Simulation summary

formula	space group	functional	result
ScYAsSb	R3m, #160	r²SCAN+D3(BJ)	unit-cell volume (hexagonal axes, 12 atoms) 294.6 Å³; volume per atom 24.55 Å³
ReNi5	P-62m	OFR2	unit-cell volume (Z = 1) 65.92 Å³
V3Al	Cmcm, #63	MS-PBEl	unit-cell volume 221.1 Å³; number of formula units Z 4; volume per atom 13.82 Å³
CaNiScO4	Pc	r²SCAN+U	unit-cell volume (Z = 8) 607.0 Å³
Tl2In4O7	P-3, #147	r²SCAN+rVV10	unit-cell volume 204.1 Å³; number of atoms in the cell 13; volume per atom 15.70 Å³
BAsO3	Cc	r2SCAN	unit-cell volume 277.8 Å³; number of formula units Z 4
NaLi2AlH6	P1, #1	r2SCAN	unit-cell volume 197.0 Å³; number of formula units Z 2
Bi8Se3P	P3m1, #156	LDA	unit-cell volume 348.2 Å³; number of formula units Z 1